First-principles data

According to RPA+ on HSE06's orbitals, interstitial copper (Cu(i)) diffusion in rhombohedral lanthanum aluminate (1+ charge state) (remark: this method missed its lab check) has a 3D migration barrier of 1.21 eV.
At the HSE06 hybrid DFT level, Mg4AuGa [I422] shows a wavenumber of the lowest-lying optical phonon at the Brillouin zone centre (negative if imaginary) of 92.70 cm⁻¹.
According to DFT (PBEsol), Al2In3P2Sb3 [R3m, no. 160] (biaxial ε_∥ = -1.5%, (0001) plane) has a strain energy E_s of 4.678 meV/atom and a direction-averaged in-plane stress σ_ip (positive for tension) of -1.784 GPa.
At the r²SCAN+U level, YCr4Cm3O12 [Pm, no. 6] shows an electron effective mass along b of 1.1 m_0, an electron effective mass along [101] of 1.2 m_0 and an electron effective mass along [10−1] of 1.6 m_0.
According to r2SCAN meta-GGA, Rb2CN2 (rubidium carbodiimide) [C2/m, no. 12] has an effective mass of holes in the b direction of 1.1 m_0 and an effective hole mass along a direction tilted 12° from the normal to the a–b plane of 11 m_0.
According to r²SCAN+rVV10 with HSE06 band edges, N on S's site in Cs2Ni3S4 [P63/mmc] (site 4e at 0 0 0.15) has a zero-phonon line energy E_ZPL for capture of a hole by the defect with charge -1 of 1.43 eV, a structural relaxation energy after a defect of charge -1 captures a hole of 0.26 eV, a mean phonon energy ħω for hole capture at q = -1 of 18 meV, a lower bound on the Huang–Rhys factor S for hole capture in charge state -1 of 14.4, a ΔE_b (classical, nonradiative hole capture, q = -1) of 1.35 eV and an E_em (radiative h⁺ capture, initial charge -1) of 1.18 eV.
At the r2SCAN meta-GGA level, Zn2SnSiP4 [I-4] (at 300 K) shows a lattice thermal conductivity κ_L in the a direction of 29 W m⁻¹ K⁻¹, a κ_ph ∥ b of 29 W m⁻¹ K⁻¹ and a c-axis lattice thermal conductivity of 26 W m⁻¹ K⁻¹.
According to r²SCAN+rVV10 and r²SCAN, ThBa3Se7 [Imm2, no. 44] has a maximum TSM electromechanical coupling k² of 5.5 %, a highest transverse thin-film piezoelectric coefficient e_31,f of 0.44 C/m2 and a maximum piezoelectric energy-harvesting figure of merit (FOM) of 1.8 GPa.
According to strained cells' levels (r²SCAN, without spin-orbit coupling), Mg3Sb2 [P-3m1] (temperature: 900, bands: hse06, carriers: holes, doping: 19) has a valence-band deformation potential of 3.8 eV.
At the r²SCAN+rVV10 level, GaBi3 [Pm-3m] shows a bulk modulus of 53 GPa.
At the r2SCAN meta-GGA level, PtSrPoO6 [P312, no. 149] shows an E_above_hull of 0.0 meV/atom, a cohesive energy of 4.33 eV atom⁻¹, a calculated density of 7.23 g/cm^3 and a formation enthalpy with spin-orbit coupling of -1.300 eV atom⁻¹.
According to r²SCAN+U, MgTi2P3O12 [R-3c, no. 167] has a shear modulus μ of 65.3 GPa, a Young's modulus of elasticity of 169 GPa, a Poisson coefficient of 0.29, a calculated density of 3.07 g/cm^3, a K of 134 GPa and an elastic anisotropy index Aᵁ of 0.09.
According to DFT-LDA, germanium substituting for tellurium (Ge(Te)) in tetradymite-type Bi2Se2Te (site fraction 1/7) has a substitution energy of 2.03 eV.
According to r2SCAN meta-GGA, Al4Ga3Sr2Si [P-4m2, no. 115] has a Si 3p electron count per atom (filled states) of 2.9 and a mean energy of the filled silicon 3p states measured from the Fermi level of -3.54 eV.
According to r2SCAN meta-GGA, NbRhSr2O6 [R-3, no. 148] has a C11 of 251 GPa, a C12 of 173 GPa, a C13 of 142 GPa, a C33 of 245 GPa, a C44 of 74.1 GPa and a C14 of 11.1 GPa.
According to r²SCAN + SOC, holes in KHgSb [P63/mmc] (remark: The undoped crystal's own electrons and holes change the coefficient by 10 μV/K or more up to 10¹⁸ per cm³ at 300 K, up to 10²⁰ at 600 K and up to 10²⁰ at 900 K, and the second set's often at heavier doping and lower temperature too. Those values, of which some even have their sign reversed, hang on the gap, and on giving electrons and holes the same relaxation time. r2SCAN usually makes a gap too narrow. HSE06 gives these bands a gap of 0.29 eV) has a Seebeck coefficient α for a doping density of 1e+18/cm³ at 900 K of -99 μV/K, a Seebeck coefficient α for a doping density of 1e+19/cm³ at 900 K of -65 μV/K, a Seebeck coefficient α for a doping density of 1e+20/cm³ at 900 K of 166 μV/K and a Seebeck coefficient α for a doping density of 1e+21/cm³ at 900 K of 99 μV/K.
According to r2SCAN meta-GGA, ZnLiNaP2O7 [C222_1, no. 20] has a P–O nearest-neighbor distance of 1.50 angstrom, a Li–O nearest-neighbor distance of 1.91 angstrom, a Zn–O nearest-neighbor distance of 1.95 angstrom and a Na–O nearest-neighbor distance of 2.42 angstrom.
At the r²SCAN+rVV10 level, InHoBa3S6 [R-3c, no. 167] shows a conduction-band effective mass of 0.73 m_0.
According to r²SCAN+rVV10 with HSE06 band edges, Li on Mg's site in Mg2HgTe3 [Cc] (site 4a at 0.0 0.25 0.5, in the growth that favours it most) (remark: further charges may be stable) has an energy of formation for net charge +1 with the electron chemical potential at the VBM of 1.01 eV and an energy of formation for net charge -1 with the electron chemical potential at the VBM of 1.29 eV.
At the GW (G0W0@r²SCAN) level, SiGe [P6_3mc, no. 186] shows a theoretical direct band gap of 1.520 eV.
At the r2SCAN meta-GGA level, ScIn7 [Fm-3m] shows an average Bader volume of Sc of 14.3 Å³ and an average Bader volume of In of 26.1 Å³.
According to r²SCAN shifted to the HSE06 gap, RhMgLiH6 [P-43m, no. 215] has a long-wavelength refractive index of 2.13, an ε_inf of 4.56, a real refractive index (589 nm) of 2.20, a V_d of 24, an E_onset (direct absorption, α = 1/μm) of 4.84 eV and a theoretical absorption onset energy minus bandgap of 0.99 eV.
At the r2SCAN meta-GGA level, Sc2HfRh4Zn [R-3m] shows a position of the reflectivity dip of 490 nm and a minimum reflectance of the dip of 35 %.
According to r²SCAN+rVV10, (C6H8N2)(C6I2F4) [P-1, no. 2] has a C11 of 24.5 GPa, a C12 of 13.2 GPa, a C13 of 18.5 GPa, a C22 of 18.9 GPa, a C23 of 10.0 GPa and a C33 of 23.5 GPa.